Calculated properties

Compound, Space group, expt., Theory, Result
ZnCu8Ge2, Immm, -, r2SCAN, distance to the convex hull 61 meV atom⁻¹; cohesive energy 3.64 eV atom⁻¹; density of states at the Fermi energy 0.29 per eV per atom; Sommerfeld constant without mass enhancement 7.4 mJ/(mol K²); crystal density 8.48 g/cm3
ordered Zn2Ga0.5Al0.5, F-43m, -, r2SCAN, distance to the convex hull 140 meV atom⁻¹; cohesive energy 1.91 eV atom⁻¹; density of states at the Fermi energy 0.33 per eV per atom; Sommerfeld constant without mass enhancement 2.31 mJ/(mol K²); crystal density 6.34 g/cm3
BiPdSr, I4_1md, -, r2SCAN+rVV10, distance to the convex hull 30 meV atom⁻¹; cohesive energy 3.78 eV atom⁻¹; density of states at the Fermi energy 0.37 per eV per atom; Sommerfeld constant without mass enhancement 2.64 mJ/(mol K²); crystal density 7.87 g/cm3; energy of formation including the spin-orbit interaction -0.784 eV atom⁻¹
La2Au12Si7, P-3, -, r2SCAN, distance to the convex hull 71 meV atom⁻¹; cohesive energy 4.17 eV atom⁻¹; density of states at the Fermi energy 0.27 per eV per atom; Sommerfeld constant without mass enhancement 13.2 mJ/(mol K²); crystal density 12.13 g/cm3; energy of formation including the spin-orbit interaction -0.309 eV atom⁻¹
orthorhombic Cu2GeSe3, -, density = 5.57 g/cm³, r2SCAN, distance to the convex hull 12 meV atom⁻¹; cohesive energy 3.50 eV atom⁻¹; density of states at the Fermi energy 0.12 per eV per atom; Sommerfeld constant without mass enhancement 1.68 mJ/(mol K²); crystal density 5.60 g/cm3
SnTi3N, Cmcm, -, r2SCAN, distance to the convex hull 0.0 meV atom⁻¹; cohesive energy 5.50 eV atom⁻¹; density of states at the Fermi energy 0.62 per eV per atom; Sommerfeld constant without mass enhancement 7.30 mJ/(mol K²); crystal density 6.14 g/cm3; energy of formation including the spin-orbit interaction -1.077 eV atom⁻¹
PtVTa6, Pm-3, -, r2SCAN, distance to the convex hull 16 meV atom⁻¹; cohesive energy 7.53 eV atom⁻¹; density of states at the Fermi energy 0.82 per eV per atom; Sommerfeld constant without mass enhancement 15.44 mJ/(mol K²); crystal density 16.06 g/cm3; energy of formation including the spin-orbit interaction -0.272 eV atom⁻¹
RuSr2BaO6, P2_1/c, -, r2SCAN, distance to the convex hull 97 meV atom⁻¹; cohesive energy 5.15 eV atom⁻¹; density of states at the Fermi energy 0.37 per eV per atom; Sommerfeld constant without mass enhancement 8.8 mJ/(mol K²); crystal density 5.47 g/cm3
La8RhZn2, C2/m, -, r2SCAN, distance to the convex hull 39 meV atom⁻¹; cohesive energy 3.89 eV atom⁻¹; density of states at the Fermi energy 0.88 per eV per atom; Sommerfeld constant without mass enhancement 22.8 mJ/(mol K²); crystal density 6.68 g/cm3
La8IrPt2C, P2/m, -, r2SCAN, distance to the convex hull 84 meV atom⁻¹; cohesive energy 5.40 eV atom⁻¹; density of states at the Fermi energy 0.96 per eV per atom; Sommerfeld constant without mass enhancement 27.1 mJ/(mol K²); crystal density 7.27 g/cm3; energy of formation including the spin-orbit interaction -0.593 eV atom⁻¹
Zn6Zr2Y, P6/mmm, -, r2SCAN, distance to the convex hull 39 meV atom⁻¹; cohesive energy 3.07 eV atom⁻¹; density of states at the Fermi energy 0.47 per eV per atom; Sommerfeld constant without mass enhancement 10.08 mJ/(mol K²); crystal density 6.86 g/cm3
Fe3Pd3Pt2, Cmmm, -, r2SCAN, distance to the convex hull 25 meV atom⁻¹; cohesive energy 4.93 eV atom⁻¹; density of states at the Fermi energy 0.53 per eV per atom; Sommerfeld constant without mass enhancement 9.92 mJ/(mol K²); crystal density 12.84 g/cm3; energy of formation including the spin-orbit interaction -0.215 eV atom⁻¹
AlCaBa2Si2, Ibam, -, r2SCAN, distance to the convex hull 72 meV atom⁻¹; cohesive energy 3.61 eV atom⁻¹; density of states at the Fermi energy 0.47 per eV per atom; Sommerfeld constant without mass enhancement 6.72 mJ/(mol K²); crystal density 3.68 g/cm3
Y2MgCoC, P4/mmm, -, r2SCAN, distance to the convex hull 65 meV atom⁻¹; cohesive energy 4.68 eV atom⁻¹; density of states at the Fermi energy 0.55 per eV per atom; Sommerfeld constant without mass enhancement 6.45 mJ/(mol K²); crystal density 4.75 g/cm3
CuLa3, Cmcm, -, r2SCAN, distance to the convex hull 17 meV atom⁻¹; cohesive energy 3.99 eV atom⁻¹; density of states at the Fermi energy 1.00 per eV per atom; Sommerfeld constant without mass enhancement 9.44 mJ/(mol K²); crystal density 6.52 g/cm3
Ga3Rh4YLa2, P-4m2, -, r2SCAN, distance to the convex hull 41 meV atom⁻¹; cohesive energy 5.08 eV atom⁻¹; density of states at the Fermi energy 0.64 per eV per atom; Sommerfeld constant without mass enhancement 15.2 mJ/(mol K²); crystal density 8.13 g/cm3
IrNi2Nb, P4/mmm, -, r2SCAN, distance to the convex hull 39 meV atom⁻¹; cohesive energy 6.11 eV atom⁻¹; density of states at the Fermi energy 0.33 per eV per atom; Sommerfeld constant without mass enhancement 3.16 mJ/(mol K²); crystal density 12.77 g/cm3; energy of formation including the spin-orbit interaction -0.395 eV atom⁻¹
AgPtSr3, Cmmm, -, r2SCAN, distance to the convex hull 96 meV atom⁻¹; cohesive energy 3.24 eV atom⁻¹; density of states at the Fermi energy 0.28 per eV per atom; Sommerfeld constant without mass enhancement 3.25 mJ/(mol K²); crystal density 5.28 g/cm3; energy of formation including the spin-orbit interaction -0.417 eV atom⁻¹
V3TiC2As2, P3m1, -, r2SCAN, distance to the convex hull 0.0 meV atom⁻¹; cohesive energy 5.69 eV atom⁻¹; density of states at the Fermi energy 0.32 per eV per atom; Sommerfeld constant without mass enhancement 6.00 mJ/(mol K²); crystal density 6.42 g/cm3
Ga3Nb2, P4/m, -, r2SCAN, distance to the convex hull 65 meV atom⁻¹; cohesive energy 4.61 eV atom⁻¹; density of states at the Fermi energy 0.47 per eV per atom; Sommerfeld constant without mass enhancement 5.60 mJ/(mol K²); crystal density 8.08 g/cm3
Sn3Sc9N2, P-3m1, -, r2SCAN, distance to the convex hull 17 meV atom⁻¹; cohesive energy 5.02 eV atom⁻¹; density of states at the Fermi energy 0.64 per eV per atom; Sommerfeld constant without mass enhancement 21.0 mJ/(mol K²); crystal density 4.88 g/cm3; energy of formation including the spin-orbit interaction -1.052 eV atom⁻¹
AlPd7P2Te2, I4/mmm, -, r2SCAN, distance to the convex hull 52 meV atom⁻¹; cohesive energy 4.14 eV atom⁻¹; density of states at the Fermi energy 0.27 per eV per atom; Sommerfeld constant without mass enhancement 7.7 mJ/(mol K²); crystal density 8.38 g/cm3; energy of formation including the spin-orbit interaction -0.507 eV atom⁻¹
RhOsEuB2, F222, -, r2SCAN, distance to the convex hull 0.0 meV atom⁻¹; cohesive energy 6.20 eV atom⁻¹; density of states at the Fermi energy 0.74 per eV per atom; Sommerfeld constant without mass enhancement 8.70 mJ/(mol K²); crystal density 10.35 g/cm3; energy of formation including the spin-orbit interaction -0.572 eV atom⁻¹
GaPdSr, P2_1/c, -, r2SCAN, distance to the convex hull 0.0 meV atom⁻¹; cohesive energy 3.63 eV atom⁻¹; density of states at the Fermi energy 0.36 per eV per atom; Sommerfeld constant without mass enhancement 2.52 mJ/(mol K²); crystal density 6.15 g/cm3